1. tetragonal beryllium monoxide (space group P42/mnm, No. 136), (110) biaxial strain, ε = +1%: r²SCAN calculated band gap 7.87 eV [expt.: unstrained BeO (P63mc): band gap = 10.6 eV]
2. orthorhombic carbon bisulfide (space group Cmce, No. 64), P = 1 GPa: HSE06+BSE binding energy of the lowest direct exciton 2.112 eV, energy of the lowest bright exciton 3.279 eV
3. Sr2Sc2(B2O5)(BO3)2 (space group P-1), (010) surface: r²SCAN surface energy 0.81 J/m²
4. orthorhombic vanadium osmium hydride V2Os2H3 (space group Pbam, No. 55): r²SCAN net moment 0.00 μB per atom
5. C9H14Cl6N2O4 (space group P21): r2SCAN+rVV10 electron density of states mass 6.6 m_e, effective density of conduction states at 300 K 4.3e+20 per cm³, distance to the next conduction band 0.00 eV, hole mass 12 m_e, hole density of states mass 10 m_e, effective density of valence states at 300 K 8e+20 per cm³
6. tetragonal Sr8Sb5S (space group I-4, No. 82): r2SCAN+rVV10 states at the Fermi level per eV per atom of its element (Sr 4d) 0.22, states at the Fermi level per eV per atom of its element (Sb 5s) 0.005, states at the Fermi level per eV per atom of its element (Sb 5p) 1.06, states at the Fermi level per eV per atom of its element (S 3p) 0.055
7. Sr(BF4)(PF6) (space group P-62m): r²SCAN calculated band gap 8.64 eV
8. ceria (CeO2) (space group Fm-3m), interstitial O, in the growth that favours it most: r2SCAN with HSE06 band edges (remark: further charges may be stable) formation energy with Fermi level at valence band top (charge +1) 1.90 eV, formation energy with Fermi level at valence band top (charge 0) 2.87 eV, formation energy with Fermi level at valence band top (charge -1) 5.34 eV
9. CsPbRhF6 (space group Imma): HSE calculated band gap 2.93 eV
10. monoclinic Y6C3Se2S (space group C2/m, No. 12), (001) biaxial strain, ε = +1%: r2SCAN+D3(BJ)-ATM energy relative to the unstrained cell 2.821 meV/atom, mean in-plane stress, positive in tension 2.282 GPa
11. monoclinic calcium tantalum molybdenum oxide Ca2TaMoO6 (space group C2/m, No. 12): r2SCAN+U elastic constant (C11) 306 GPa, elastic constant (C12) 86.5 GPa, elastic constant (C13) 137 GPa, elastic constant (C22) 281 GPa, elastic constant (C23) 144 GPa, elastic constant (C33) 285 GPa
12. MnPdRhSe4 (space group Cm): r²SCAN field gradient Vzz (Mn) -1.23 ×10²¹ V/m², field gradient's asymmetry (Mn) 0.24, quadrupole coupling size (Mn) 9.85 MHz, highest NQR line (Mn) 2.92 MHz, field gradient Vzz (Rh) 2.31 ×10²¹ V/m², field gradient's asymmetry (Rh) 0.71